Simulation summary

When KRbMn2F6 (Fm-3m) is calculated with DFT-PBEsol (remark: not the ground state), the volume of the conventional unit cell (40 atoms) is 601.2 Å³.
When SrNiAlGe2 (I4mm) is calculated with MACE-MPA-0 (machine-learned potential), the volume of the conventional unit cell is 195.8 Å³ and the number of formula units Z is 2.
We ran PW91 on Sc3In2N5 (I4/mmm) and found that its volume of the conventional unit cell is 244.5 Å³, its number of formula units Z is 2 and its volume per atom is 12.22 Å³.
When In2NbVO8 (P2) is calculated with LAK, the volume of the conventional unit cell (12 atoms) is 143.7 Å³ and the volume per atom is 11.97 Å³.
We ran DFT-PBE on Cs3LiF4 (Pm-3m) and found that its volume of the conventional unit cell is 204.8 Å³ and its number of formula units Z is 1.
When Co2Ti2NiCuAl6 (Pmm2) is calculated with MACE-MPA-0 (machine-learned potential), the volume of the conventional unit cell (12 atoms) is 163.6 Å³.
We ran r2SCAN+rVV10 on YBiBr6 (C2) and found that its volume of the conventional unit cell (Z = 2) is 557.8 Å³ and its volume per atom is 34.86 Å³.
When CrPd6Zn (P4/mmm) is calculated with DFT-r2SCAN, the volume of the conventional unit cell (Z = 1) is 116.9 Å³.
When YSc2Al3N6 (C2) is calculated with DFT-PBEsol, the volume of the conventional unit cell is 249.8 Å³, the number of atoms in the cell is 24 and the volume per atom is 10.41 Å³.
We ran r2SCAN+rVV10 on K3Cu3Se2S (Cmcm) and found that its volume of the conventional unit cell (Z = 4) is 1009 Å³.
We ran DFT (LDA) on TiMo2Si2C5 (P3m1) and found that its volume of the conventional unit cell (10 atoms) is 114.3 Å³.
We ran DFT-r2SCAN on V3CP (Pnma) and found that its volume of the conventional unit cell (Z = 4) is 226.6 Å³.
When SrNaIn2 (Fm-3m) is calculated with PET-OMat-S (machine-learned potential), the volume of the conventional unit cell is 485.3 Å³ and the number of formula units Z is 4.
We ran DFT-PBEsol on BaIrP (Cmce) and found that its volume of the conventional unit cell is 577.8 Å³ and its number of formula units Z is 8.
We ran r2SCAN+rVV10 on Ba19Se21 (P-1) and found that its volume of the conventional unit cell (80 atoms) is 2886 Å³.
We ran DFT-r2SCAN on ZrNb (Pmm2) and found that its volume of the conventional unit cell (Z = 4) is 162.9 Å³ and its volume per atom is 20.36 Å³.